DFT results

HSE06 predicts that F as an interstitial at the interface of PtSi(001) on Si(001) (0.84×10¹⁴ per cm²) (remark: another sort of site lies lower; an idealized interface; the same calculation in r2SCAN failed its lab check) has an electron barrier of 0.93 eV and a hole barrier of 0.22 eV.
PBEsol predicts that cubic Ru$_{3}$Ge$_{7}$(110) surface (space group Im$\bar{3}$m) has a work function of 4.5 eV.